{"compound": "CaFeB₄", "space_group": "Pbam, orthorhombic", "method": "r²SCAN", "K0 [GPa]": 182}
{"compound": "Gd₂W₂O₉", "space_group": "P1̄, triclinic", "method": "r²SCAN", "separation of the two highest valence bands in the VBM spin channel [eV]": 0.13}
{"compound": "Sb2STe2", "space_group": "R-3m", "system": "sheet, 2 layers", "method": "HISS", "electron effective mass [m0]": 0.11}
{"compound": "Pd2Pt", "space_group": "I4/mmm", "method": "r²SCAN", "mean Bader basin volume V_Bader of Pd [Å3]": 14.5, "mean Bader basin volume V_Bader of Pt [Å3]": 16.3}
{"compound": "Mn5CP2", "space_group": "Pbam", "method": "r2SCAN+rVV10", "remark": "the magnetic order is undecided", "total magnetic moment per atom [μ_B/atom]": 0.0}
{"compound": "K₂OsCOBr₅", "space_group": "Pnma, orthorhombic", "method": "HSE06", "theoretical band gap [eV]": 2.0}
{"compound": "C₆H₁₂N₂O₃", "space_group": "P1̄, triclinic", "method": "r2SCAN + spin-orbit coupling", "spin-orbit-induced spin splitting in the valence band [meV]": 0.00, "valence-band spin-splitting coefficient α [eV Å]": 0.00, "conduction band spin-splitting energy [meV]": 0.00, "conduction band spin splitting parameter αc [eV Å]": 0.00}
{"compound": "AlVO₃", "space_group": "C2/c, monoclinic", "method": "r2SCAN+U", "modulus of rigidity [GPa]": 83, "elastic modulus [GPa]": 218}
{"compound": "Y2TaCo2", "space_group": "Immm", "method": "r²SCAN", "K0 [GPa]": 97}
{"compound": "Ag2GeS3", "space_group": "Cmc21", "method": "r²SCAN", "relative change in cell parameter a (%) for a relative volume change of 1%": 0.54, "per cent change in b-axis length for a unit-cell volume change of 1 per cent": 0.18, "Δc/c (%) per 1% ΔV/V": 0.28}
{"compound": "MgHgSn2As3P", "space_group": "P1", "method": "HSE06", "E_f [eV atom⁻¹]": -0.2}
{"compound": "Zr₂MoGe₆", "space_group": "C222, orthorhombic", "method": "r²SCAN", "Drude plasma energy ħΩ_p [eV]": 3.59, "RMS Fermi velocity [×10⁵ m/s]": 5.94, "ρλ [×10⁻¹⁶ Ω m²]": 23.9, "minimum plasma frequency [eV]": 3.42, "highest plasma frequency ωp in any direction [eV]": 3.73, "resistivity scaling figure of merit ρλ for the best axis [×10⁻¹⁶ Ω m²]": 22.8}
{"compound": "C14H28CoN2O12", "space_group": "P-1", "method": "r2SCAN+U+rVV10", "separation of the two highest valence bands in the VBM spin channel [eV]": 0.09, "absolute VBM↑–VBM↓ separation [eV]": 0.12}
{"compound": "P63/mmc Al5C3N(0001) on Fm-3m NaI(110)", "method": "r2SCAN+rVV10", "work of separation (WoS) [J/m²]": 0.285, "shortest film–substrate distance [Å]": 3.09, "interface dipole barrier [eV]": 0.0161}
{"compound": "Ta₂P", "space_group": "Pnnm, orthorhombic", "method": "r²SCAN", "distance between the nearest tantalum and phosphorus atoms [Å]": 2.48}
{"compound": "Pt2Zn", "space_group": "I4/mmm", "method": "r²SCAN", "intensity reflection coefficient at 450 nm [%]": 54, "intensity reflection coefficient at 550 nm [%]": 61, "intensity reflection coefficient at 633 nm [%]": 64, "intensity reflection coefficient at 650 nm [%]": 64}
{"compound": "LaPdGa₂Al", "space_group": "I4̄m2, tetragonal", "method": "r²SCAN", "magnitude of the Pd quadrupole coupling constant [MHz]": 38.9, "highest zero-field quadrupole resonance frequency of the Pd nuclei [MHz]": 11.7, "electric field gradient Vzz at Ga [×10²¹ V/m²]": 2.07, "electric field gradient asymmetry η at the gallium nucleus": 0.19, "magnitude of the Ga quadrupole coupling constant [MHz]": 8.54, "highest zero-field quadrupole resonance frequency of the Ga nuclei [MHz]": 4.30}
{"compound": "CsLiSnS₂", "space_group": "C2/m, monoclinic", "method": "r2SCAN+rVV10", "average volume per atom [Å³/atom]": 28}
{"compound": "(111̄) ordered CdSiAs₀.₅P₁.₅ surface", "space_group": "C2, monoclinic", "system": "top layer P, then Si, from the bulk band edges", "method": "HSE06", "surface electron affinity (EA) [eV]": 3.8}
{"compound": "Y3BC3", "space_group": "Cmcm", "method": "r²SCAN", "yttrium 4d occupation number per atom": 1.8, "boron 2p occupation number per atom": 2.3, "carbon 2p occupation number per atom": 3.4, "mean energy of the filled carbon 2p states measured from the Fermi level [eV]": -2.56}
{"compound": "SrPdZn", "space_group": "P6₃/mmc, hexagonal", "method": "r²SCAN", "electronic density of states at the Fermi level N(EF) [per eV per atom]": 0.40}
{"compound": "(110) MgLa₂N₂ surface", "space_group": "I4/mmm, tetragonal", "system": "d_slab = 10.6 Å", "method": "HISS+SOC", "remark": "doubtful: it includes the strain energy of another functional's geometry", "surface energy γ [J/m²]": 0.7}
{"compound": "Sr₆ScAl(BO₃)₆", "space_group": "R3̄, rhombohedral", "system": "Al-site Mg, optimal growth conditions for forming the defect", "method": "r2SCAN with HSE06 band edges", "remark": "further charges may be stable", "formation energy at the VBM for charge state 0 [eV]": 1.10, "formation energy at the VBM for charge state -1 [eV]": 2.50}
{"compound": "SrAu₁₀In", "space_group": "Pmmm, orthorhombic", "method": "r²SCAN", "unscreened free-electron (Drude) plasma energy [eV]": 4.73, "smallest eigenvalue of the unscreened plasma frequency tensor [eV]": 4.03, "−ε′/ε″ (633 nm)": 0.61, "solar-weighted absorptance of an optically thick sample [%]": 33, "visible transmittance T_vis at a film thickness of 10 nm [%]": 35, "spectral width of the hyperbolic regime [eV]": 0.00}
{"compound": "CsNaPaS₃", "space_group": "P2₁/m, monoclinic", "method": "r2SCAN+rVV10", "E_f [eV atom⁻¹]": -1.7}
{"compound": "ScFeC", "space_group": "P42/mmc", "method": "r²SCAN", "density [g/cc]": 4.62, "energy above the lowest-energy combination of other phases [meV/atom]": 112, "crystal binding energy relative to isolated atoms [eV atom⁻¹]": 5.73, "D(EF) [per eV per atom]": 0.47}
{"compound": "Ti₂TaPd₃", "space_group": "Cmmm, orthorhombic", "method": "r²SCAN", "K0 [GPa]": 179}
{"compound": "zinc-blende GaAs", "space_group": "F-43m", "method": "r²SCAN", "total magnetic moment per atom [μ_B/atom]": 0.0}
{"compound": "HgGa₂S₂Se₂", "space_group": "C2, monoclinic", "method": "PET-OMat-S (machine-learned potential)", "E_f [eV atom⁻¹]": -0.5}
{"compound": "Ir₃Si", "space_group": "I4/mcm, tetragonal", "method": "r²SCAN", "real part of the dielectric function at 633 nm": 18, "imaginary part of the relative permittivity at 633 nm": 35}
{"compound": "BaCu₂V₂O₈", "space_group": "P1̄, triclinic", "method": "r²SCAN", "E_hull [meV/atom]": 17, "crystal binding energy relative to isolated atoms [eV atom⁻¹]": 5.42, "density [g/cc]": 4.87}
{"compound": "ordered MgSe₀.₇₅S₀.₂₅", "space_group": "R3m, rhombohedral", "system": "p-type carriers", "method": "r2SCAN + spin-orbit coupling", "maximum power factor per unit relaxation time (PF/τ) for Seebeck magnitudes ≥ 100 μV/K at 300 K [×10¹⁰ W/(m K² s)]": 4.3}